Calculated properties

Crystal & Space group & Functional & Result \\
\hline
hexagonal Mg14InBi & P-6m2 & r²SCAN & plasma frequency 4.69 eV; rms Fermi velocity 7.58 ×10⁵ m/s; resistivity times mean free path 17.9 ×10⁻¹⁶ Ω m²; lowest plasma frequency 4.51 eV; highest plasma frequency 5.02 eV; resistivity times mean free path along best axis 16.2 ×10⁻¹⁶ Ω m² \\
orthorhombic Sc6NiCu5 & Cmmm & r²SCAN & plasma frequency 4.65 eV; rms Fermi velocity 4.76 ×10⁵ m/s; resistivity times mean free path 11.4 ×10⁻¹⁶ Ω m²; lowest plasma frequency 4.33 eV; highest plasma frequency 5.10 eV; resistivity times mean free path along best axis 9.89 ×10⁻¹⁶ Ω m² \\
orthorhombic La2GeN & Cmcm & r²SCAN & plasma frequency 2.14 eV; rms Fermi velocity 2.89 ×10⁵ m/s; resistivity times mean free path 34.4 ×10⁻¹⁶ Ω m²; lowest plasma frequency 1.41 eV; highest plasma frequency 2.64 eV; resistivity times mean free path along best axis 20.5 ×10⁻¹⁶ Ω m² \\
Hf4GaSi3 & Pmm2 & r²SCAN & plasma frequency 3.22 eV; rms Fermi velocity 4.23 ×10⁵ m/s; resistivity times mean free path 21.9 ×10⁻¹⁶ Ω m²; lowest plasma frequency 2.93 eV; highest plasma frequency 3.60 eV; resistivity times mean free path along best axis 18.8 ×10⁻¹⁶ Ω m² \\
hexagonal YPdPtAl & P6_3mc & r²SCAN & plasma frequency 4.75 eV; rms Fermi velocity 5.48 ×10⁵ m/s; resistivity times mean free path 13.3 ×10⁻¹⁶ Ω m²; lowest plasma frequency 4.12 eV; highest plasma frequency 5.03 eV; resistivity times mean free path along best axis 12.3 ×10⁻¹⁶ Ω m² \\
Y2IrCu & P4/mmm & r²SCAN & plasma frequency 5.29 eV; rms Fermi velocity 6.02 ×10⁵ m/s; resistivity times mean free path 11.0 ×10⁻¹⁶ Ω m²; lowest plasma frequency 5.08 eV; highest plasma frequency 5.40 eV; resistivity times mean free path along best axis 10.9 ×10⁻¹⁶ Ω m² \\
monoclinic Ba4AuIn & C2/c & r²SCAN & plasma frequency 1.56 eV; rms Fermi velocity 2.15 ×10⁵ m/s; lowest plasma frequency 1.36 eV; highest plasma frequency 1.81 eV \\
orthorhombic Y5Pd4Si6 & Immm & r²SCAN & plasma frequency 2.26 eV; rms Fermi velocity 3.69 ×10⁵ m/s; resistivity times mean free path 40.5 ×10⁻¹⁶ Ω m²; lowest plasma frequency 1.51 eV; highest plasma frequency 2.94 eV; resistivity times mean free path along best axis 28.4 ×10⁻¹⁶ Ω m² \\
hexagonal La5Mg & P-62m & r²SCAN & plasma frequency 2.84 eV; rms Fermi velocity 2.67 ×10⁵ m/s; resistivity times mean free path 17.8 ×10⁻¹⁶ Ω m²; lowest plasma frequency 2.77 eV; highest plasma frequency 2.98 eV; resistivity times mean free path along best axis 15.5 ×10⁻¹⁶ Ω m² \\
orthorhombic LiTlTeS3 & Cmcm & r²SCAN & plasma frequency 2.27 eV; rms Fermi velocity 7.49 ×10⁵ m/s; resistivity times mean free path 80.3 ×10⁻¹⁶ Ω m²; lowest plasma frequency 0.45 eV; highest plasma frequency 3.77 eV; resistivity times mean free path along best axis 31.3 ×10⁻¹⁶ Ω m² \\
orthorhombic La2InN & Cmcm & r²SCAN & plasma frequency 3.14 eV; rms Fermi velocity 4.03 ×10⁵ m/s; resistivity times mean free path 21.1 ×10⁻¹⁶ Ω m²; lowest plasma frequency 1.89 eV; highest plasma frequency 3.88 eV; resistivity times mean free path along best axis 14.1 ×10⁻¹⁶ Ω m² \\
tetragonal Er2FeGa8 & P4/mmm & r²SCAN & plasma frequency 3.68 eV; rms Fermi velocity 5.35 ×10⁵ m/s; resistivity times mean free path 21.1 ×10⁻¹⁶ Ω m²; lowest plasma frequency 3.58 eV; highest plasma frequency 3.73 eV; resistivity times mean free path along best axis 20.4 ×10⁻¹⁶ Ω m² \\